Computed values

[r2SCAN+rVV10] cesium selenocyanate (CsSeCN) (Pnma, No. 62): rms displacement along one axis at 298 K (Cs) = 0.180 Å, rms displacement along one axis at 298 K (C) = 0.168 Å, rms displacement along one axis at 298 K (N) = 0.199 Å, rms displacement along one axis at 298 K (Se) = 0.190 Å